Crystal, Symmetry, Functional, Harmonic C_v(298 K) from PBEsol [J/(mol K)]
AgHg2AuO4, P-1, "PBEsol, harmonic, at constant volume", 168.0
Ni4BP, P-6, "PBEsol, harmonic, at constant volume", 127.8